First-principles data

Ba₄HfN₄ (space group P-1); r2SCAN; CBM effective mass 0.82 m_e
ZnN₂H₄Te (space group P2₁); r²SCAN+rVV10; CBM effective mass 0.48 m_e
In2Al4P3As3 (space group P3m1); HSE06; CBM effective mass 0.35 m_e
CoRh₃As₄P₄ (space group P1); r2SCAN; CBM effective mass 1.03 m_e
cubic CaZrF₆; r2SCAN; CBM effective mass 4.30 m_e
MgCd₂HgSSe₃ (space group Pm); SG4; CBM effective mass 0.07 m_e
C6H13NO2 (space group P1); r²SCAN+rVV10; CBM effective mass 11.00 m_e
K₄AuBrCl₂ (space group P2/m); r²SCAN+rVV10; CBM effective mass 0.64 m_e
C₄H₈N₃O₄As (space group P1), keeping the C₄H₈N₃O₄P lattice; PBEsol+D3(BJ) (remark: doubtful); CBM effective mass 5.30 m_e
Cd₃Al₃Sb₂AsSe₃ (space group Cm); AM05; CBM effective mass 0.09 m_e
C20H12Ag2O4 (space group C2/c); r²SCAN+rVV10; CBM effective mass 14.00 m_e
CsAgLaCl₅ (space group C2/c); r²SCAN+rVV10; CBM effective mass 16.00 m_e
Ca₅MnSe₆ (space group C2/m); r²SCAN+rVV10; CBM effective mass 0.51 m_e
Na₃Ag₃Sb₂ (space group R-3m); r2SCAN (remark: doubtful); CBM effective mass 0.19 m_e
MgZnSn₂As₄ (space group Pc); PBEsol+U (remark: doubtful: the gap is so narrow that the bands may be inverted); CBM effective mass 0.03 m_e
RuGa₂ (space group Fddd); r2SCAN; CBM effective mass 1.90 m_e